DFT results

- Y2PdAu in Amm2: DFT (r2SCAN) energy above hull 0.0 meV/atom, cohesive energy 4.88 eV/atom, states at Fermi level 0.56 per eV per atom, unenhanced Sommerfeld coefficient 5.28 mJ/(mol K²), density 8.64 g/cm³, formation energy with spin-orbit coupling -0.963 eV/atom